| crystal | space group | method | result |
|---|---|---|---|
| La$_{4}$SiPSe$_{2}$ | P2/m | r2SCAN+rVV10 | single-crystal elastic constant C46 20.8 GPa |
| NiPtTeO$_{6}$ | P4$_{2}$nm | r2SCAN+U | single-crystal elastic constant C11 244 GPa; single-crystal elastic constant C12 214 GPa; single-crystal elastic constant C13 140 GPa; single-crystal elastic constant C33 467 GPa; single-crystal elastic constant C44 101 GPa; single-crystal elastic constant C66 201 GPa |
| Ta$_{8}$Nb$_{3}$W$_{2}$ | P$\bar{1}$ | r2SCAN | single-crystal elastic constant C44 64.2 GPa; single-crystal elastic constant C55 62.8 GPa; single-crystal elastic constant C66 65.4 GPa; single-crystal elastic constant C14 -5.9 GPa; single-crystal elastic constant C15 3.2 GPa; single-crystal elastic constant C16 -2.5 GPa |
| BaSrGa2Ge2 | P63/mmc | r2SCAN | single-crystal elastic constant C11 111 GPa; single-crystal elastic constant C12 21.6 GPa; single-crystal elastic constant C13 23.8 GPa; single-crystal elastic constant C33 77.7 GPa; single-crystal elastic constant C44 38.9 GPa |